DFT results

r²SCAN gives Gd3Al5O12 (space group Ia-3d) a volume V at room temperature of 11.21 Å³/atom, a theoretical density at a temperature of 300 K of 5.92 g cm⁻³, a bulk modulus K$_0$ in the static approximation of 185 GPa, a modulus of hydrostatic compression at a temperature of 0 K of 180 GPa, a modulus of hydrostatic compression at a temperature of 300 K of 178 GPa and a C$_p$(300 K) of 358 J/(mol K). In experiments on it, the density is 5.95 g/cm³ (garnet).

r²SCAN gives Sr6PtAu2 (space group P21/c) a hull distance of 17 meV atom⁻¹, an E$_{coh}$ of 3.21 eV per atom, a density of states at the Fermi level of 0.59 per eV per atom, a γ$_{band}$ of 12.60 mJ/(mol K²), a crystal density of 5.44 g cm⁻³ and an E$_{form}$ (SOC) of -0.605 eV per atom.